Simulation summary

PbGeO3 (lead metagermanate) (R-3); AMSET without the carriers' screening of phonons (r²SCAN's bands fitted to HSE06's, with spin-orbit coupling); electron mobility at 900 K (AMSET): 3 cm2/V·s; peak n-type thermoelectric power factor S²σ at 900 K from AMSET: 6.2 μW/(cm K²); Seebeck coefficient calculated with AMSET at 900 K and an electron concentration of 10¹⁹ cm⁻³: -519 μV K⁻¹; peak dimensionless figure of merit for electron carriers at 900 K with an assumed phonon thermal conductivity κph: 0.46; AMSET electron mobility along the second-best axis at 900 K: 3 cm2/V·s; intrinsic electron–polar-phonon scattering rate at 900 K: 548.4 per ps